MnPdPt4As (P4/mmm, No. 123)
functional: r2SCAN
energy above hull: 17 meV/atom
cohesive energy: 5.14 eV/atom
states at Fermi level: 0.32 per eV per atom
unenhanced Sommerfeld coefficient: 5.25 mJ/(mol K²)
density: 15.32 g/cm³
formation energy with spin-orbit coupling: -0.405 eV/atom

Ca3ReN3 (Cmcm, No. 63)
functional: r2SCAN, harmonic, at constant volume
harmonic heat capacity at 298 K by r2SCAN: 144.2 J/(mol K)

(Hf0.59Si0.3Zr0.11)O2 glass
functional: r2SCAN+rVV10
remark: a learned potential made the glass
vibrational entropy at 300 K: 2.20 k_B per atom
zero-point energy: 78.6 meV/atom

Mg6Ga12Sn (R-3)
functional: r2SCAN
energy above hull: 132 meV/atom
cohesive energy: 2.52 eV/atom
states at Fermi level: 0.37 per eV per atom
unenhanced Sommerfeld coefficient: 16.5 mJ/(mol K²)
density: 4.87 g/cm³
formation energy with spin-orbit coupling: -0.014 eV/atom

Y6Pt13Al4 (Im-3m)
functional: r2SCAN
energy above hull: 0.0 meV/atom
cohesive energy: 6.19 eV/atom
states at Fermi level: 0.27 per eV per atom
unenhanced Sommerfeld coefficient: 14.5 mJ/(mol K²)
density: 12.36 g/cm³
formation energy with spin-orbit coupling: -1.256 eV/atom

NbCo8 (I4/mmm, No. 139)
functional: r2SCAN
energy above hull: 89 meV/atom
cohesive energy: 4.85 eV/atom
states at Fermi level: 0.82 per eV per atom
unenhanced Sommerfeld coefficient: 17.46 mJ/(mol K²)
density: 9.08 g/cm³

ScPd5Pt6 (Immm)
functional: r2SCAN
energy above hull: 24 meV/atom
cohesive energy: 5.26 eV/atom
states at Fermi level: 1.30 per eV per atom
unenhanced Sommerfeld coefficient: 36.7 mJ/(mol K²)
density: 15.8 g/cm³
formation energy with spin-orbit coupling: -0.367 eV/atom

ZrPd7As2 (I4/mmm)
functional: r2SCAN
energy above hull: 12 meV/atom
cohesive energy: 4.58 eV/atom
states at Fermi level: 0.45 per eV per atom
unenhanced Sommerfeld coefficient: 10.6 mJ/(mol K²)
density: 9.92 g/cm³